lanthanum oxyhydride (LaHO) (P4/nmm, #129) / r2SCAN / constant-volume heat capacity at 50 K 10.2 J/(mol K) / constant-volume heat capacity at 100 K 24.3 J/(mol K) / constant-volume heat capacity at 200 K 41.1 J/(mol K) / constant-volume heat capacity at 298 K 51.3 J/(mol K) / constant-volume heat capacity at 600 K 65.7 J/(mol K) / constant-volume heat capacity at 1000 K 71.1 J/(mol K)
gamma′-trinickel aluminide (Ni3Al) (Pm3̄m, #221), biaxially strained by +0.8% in the (001) plane / PBEsol+DMFT / Sommerfeld coefficient γ 21.640 mJ/(mol K²); vs experimental value: unstrained Ni3Al (Pm-3m): Sommerfeld coefficient = 35.732 mJ/(mol K²)
AuSc₄SeS₂ (P2/m, #10) / r2SCAN / E_above_hull 83 meV atom⁻¹ / energy of cohesion 5.17 eV per atom / N(E_F) 0.59 per eV per atom / band value of the electronic specific heat coefficient 11.20 mJ/(mol K²) / mass density 5.59 g/cm3 / formation energy with SOC -1.686 eV per atom
Mn5Fe (Cmmm) / r2SCAN / vibrational entropy S_vib at T = 50 K 10.8 J/(mol K) / vibrational entropy S_vib at T = 100 K 49.2 J/(mol K) / vibrational entropy S_vib at T = 200 K 124.8 J/(mol K) / vibrational entropy S_vib at T = 298 K 178.2 J/(mol K) / vibrational entropy S_vib at T = 600 K 279.0 J/(mol K) / vibrational entropy S_vib at T = 1000 K 354.6 J/(mol K)